| Formula | Space group | Case | Functional | Result | experiment |
|---|---|---|---|---|---|
| Hg3HfSe2Cl6 | P21/c | - | AMSET (on r2SCAN's bands) | mobility of electrons in the photodiode 4.3 cm²/(V s); mobility of holes in the photodiode 1.1 cm²/(V s) | - |
| Hf5Se7Te3 | Cm | neutral Te interstitial, 30-atom cell, from the pure elements | rVV10 | formation energy 2.22 eV | - |
| tetragonal In4SnBi4 intermetallic | I4/m, No. 87 | - | r2SCAN+rVV10 | electrons per atom (filled shells, In 5s) 1.4; band centre from the Fermi level (filled shells, In 5s) -4.55 eV; electrons per atom (filled shells, In 5p) 1.7; electrons per atom (filled shells, Sn 5s) 1.6; band centre from the Fermi level (filled shells, Sn 5s) -6.44 eV; electrons per atom (filled shells, Sn 5p) 2.2 | - |
| CuPt-ordered In2AsP | - | phosphorus on the arsenic site, in the growth that favours it most | r2SCAN+rVV10 with HSE06 band edges | formation energy with Fermi level at valence band top (charge 0) 0.14 eV | - |
| monoclinic W3Se5Te | Cm, No. 8 | - | PET-OMat-S+D3(BJ) (machine-learned potential) | bulk modulus 53 GPa | - |
| rhombohedral K3SbSe3S | R3c, No. 161 | - | r2SCAN+rVV10 | band centre from the valence band top (filled shells, Se 4p) -1.23 eV; electrons per atom (filled shells, S 3p) 4.9; band centre from the valence band top (filled shells, S 3p) -1.44 eV | - |
| hexagonal copper rhodium oxide CuRhO2 | P63/mmc, No. 194 | - | r²SCAN | bulk modulus 184 GPa | - |
| monoclinic sodium calcium lead oxide Na2Ca3PbO6 | C2/m, No. 12 | - | r²SCAN | electron mass (at 9° from the normal to the ab plane) 0.40 m_e; electron mass (at 9° from a) 0.50 m_e; electron mass (along b) 0.57 m_e | - |
| monoclinic Na2Ni(AsO4)(CO3) | P21/m, No. 11 | - | HSE | sizes of the largest moments within atomic spheres (Ni) 1.14 μB; sizes of the largest moments within atomic spheres (O) 0.12 μB | - |
| C8H7IO4 | Fdd2 | - | r2SCAN+rVV10 | field gradient Vzz (I) 118 ×10²¹ V/m²; field gradient's asymmetry (I) 0.09; quadrupole coupling size (I) 1967 MHz; highest NQR line (I) 589 MHz | - |
| trigonal bismuth tin telluride Bi2Sn2Te5 | P-3m1, No. 164 | at 300 K | r2SCAN+rVV10 | median speed (heat carriers along the worst direction) 0.72 km/s; median lifetime (heat carriers along the worst direction) 14 ps | - |
| Mg2P2Se6 | R-3 | - | r2SCAN+rVV10 | mean phonon frequency (Mg) 216 cm-1; mean phonon frequency (P) 386 cm-1; mean phonon frequency (Se) 141 cm-1 | - |
| spinel MgFe2O4 | - | - | r2SCAN+U | formation energy -2.07 eV per atom | formation enthalpy -1441.5 kJ/mol (magnesioferrite, 298.15 K) |
| tetragonal yttrium ruthenium iridium boride YRu2IrB | P4/mmm, No. 123 | - | r²SCAN | colour CIELAB (L*) 72; colour CIELAB (a*) 0.00; colour CIELAB (b*) -9; colour CIELAB (C*) 9 | - |
| cubic potassium sodium zinc fluoride K4NaZn3F12 | Im-3m, No. 229 | - | r²SCAN | magnetisation 0.043 T; spin polarisation at Fermi level -100 % | - |
| cubic beryllium cadmium sulfide Be3CdS4 | P-43m, No. 215 | - | r²SCAN | volume 17.0 Å³ per atom | - |